bromellite (BeO) was studied in SevenNet-l3i5+D3(BJ) (machine-learned potential), where its unit cell volume equals 27.28 Å³ and its number of atoms in the cell equals 4.